With PBEsol, we obtain for Al$_{4}$NiPt in P2/m a conventional cell volume (6 atoms) of 84.58 Å³ and a volume per atom of 14.10 Å³.

Calculations on MnFePd in I4mm with PBEsol (remark: not the ground state) yield a volume of the conventional unit cell of 79.93 Å³, a number of formula units Z of 2 and a volume per atom of 13.32 Å³.

Calculations on CsKLiSb in P2$_{1}$/m with mBEEF yield a unit cell volume (8 atoms) of 311.5 Å³.

With r2SCAN+D3(BJ), we obtain for Al7P2As4Sb in R3m a unit cell volume (hexagonal axes) of 955.1 Å³, a number of atoms in the cell of 42 and a volume per atom of 22.74 Å³.

With PBEsol, we obtain for HfNaO$_{6}$Zr$_{2}$ in Cm a cell volume V (20 atoms) of 251.5 Å³.

Calculations on Cd$_{2}$Hg$_{3}$S$_{3}$Te$_{3}$Zn in Cm with r²SCAN yield a unit cell volume (Z = 2) of 703.3 Å³.

With MACE-MPA-0+D3(BJ) (machine-learned potential), we obtain for BrCuPSb in P3m1 a unit-cell volume of 84.30 Å³ and a number of formula units Z of 1.

Calculations on B$_{4}$Cr$_{3}$W in Imm2 with r²SCAN yield a unit-cell volume (16 atoms) of 142.1 Å³.

With PBEsol, we obtain for InAl3AsSb3 in Cm a cell volume V of 460.3 Å³ and a number of formula units Z of 2.

With PBEsol, we obtain for BaLa$_{2}$Se$_{3}$ in P$\bar{3}$m1 a unit cell volume of 176.4 Å³, a number of atoms in the cell of 6 and a volume per atom of 29.40 Å³.

With r²SCAN, we obtain for AsMg$_{3}$N in R$\bar{3}$c a volume of the unit cell (hexagonal axes, 30 atoms) of 446.4 Å³.

With r²SCAN, we obtain for CuLi$_{5}$O$_{3}$ in C2/m a conventional cell volume of 316.4 Å³ and a number of atoms in the cell of 36.

Calculations on La$_{2}$N$_{5}$NbSi in Cc with r²SCAN yield a unit cell volume (72 atoms) of 985.7 Å³ and a volume per atom of 13.69 Å³.

Calculations on Hf3Zr2C5 in C2/m with PET-OMat-S (machine-learned potential) yield a unit-cell volume of 254.8 Å³ and a number of formula units Z of 2.

With r2SCAN+rVV10, we obtain for MoPtSe$_{4}$ in C2/m a volume of the conventional unit cell of 256.8 Å³ and a number of formula units Z of 2.

With optB88-vdW, we obtain for nickel hexachlorostannate in R$\bar{3}$ a unit cell volume (hexagonal axes) of 538.7 Å³ and a number of atoms in the cell of 24.

Calculations on Al$_{3}$CuNiRh in Cmcm with LDA yield a cell volume V (24 atoms) of 301.7 Å³.

With r2SCAN+rVV10, we obtain for InNOZn in Pca2$_{1}$ a cell volume V (Z = 4) of 216.8 Å³.

With r²SCAN, we obtain for La2Cu2Al in Immm a volume of the unit cell of 224.2 Å³ and a number of formula units Z of 2.

Calculations on Sb3NTe3 in P-62m with PBEsol yield a unit cell volume of 201.9 Å³ and a number of formula units Z of 1.

With r2SCAN+rVV10, we obtain for MgBe2Se3 in Cc a unit cell volume (24 atoms) of 473.8 Å³.

With r2SCAN+U, we obtain for FeMnNa$_{2}$O$_{4}$ in P2/m a conventional cell volume of 84.72 Å³ and a number of atoms in the cell of 8.

Calculations on PdTe$_{5}$ in P2/m with WC yield a cell volume V of 165.4 Å³ and a number of formula units Z of 1.

Calculations on Ca2Bi2O7 in Imma with r²SCAN yield a unit cell volume (Z = 4) of 621.7 Å³.